Simulation summary

Crystal	Space group	System	Theory	Remark	Result
tetragonal MoAl(100) slab	#129	4.8-Å-thick slab	r2SCAN+SOC	-	density of states N(E) averaged over approximately EF ± 0.2 eV 0.800 states/eV per atom
hexagonal CaBi	#194	-1.6% biaxial strain parallel to (0001)	DFT-PBEsol	-	density of states N(E) averaged over approximately EF ± 0.2 eV 0.344 states/eV per atom; average Fermi velocity 7.834 10⁵ m/s; mean in-plane stress (negative in compression) -1.391 GPa
LaHf2Al4	I4/mmm	on the lattice of LaNb2Al4	DFT-PBEsol	-	density of states N(E) averaged over approximately EF ± 0.2 eV 0.884 states/eV per atom
monoclinic Cu4ZnAl	#12	-0.75% biaxial strain parallel to (100)	DFT (r2SCAN)	doubtful: it relaxed to a cell whose proportions differ from the given one's by over 8%	density of states N(E) averaged over approximately EF ± 0.2 eV 0.250 states/eV per atom; strain energy 0.631 meV atom⁻¹; mean in-plane stress (negative in compression) -1.162 GPa
cubic ScNi4Li	#216	in the ScNi4Cu lattice	DFT (LDA)	-	density of states N(E) averaged over approximately EF ± 0.2 eV 0.871 states/eV per atom
TaNbRh6	P4/mmm	-3% biaxial strain in the (001) plane	hybrid DFT (HSE06)	-	density of states N(E) averaged over approximately EF ± 0.2 eV 0.323 states/eV per atom
orthorhombic Sr2Au2Sb(100) slab	#71	11.4-Å-thick slab	DFT-PBEsol	-	density of states N(E) averaged over approximately EF ± 0.2 eV 0.381 states/eV per atom
TaNb5Ru2	I4/mmm	-	MS-PBEl	-	density of states N(E) averaged over approximately EF ± 0.2 eV 0.575 states/eV per atom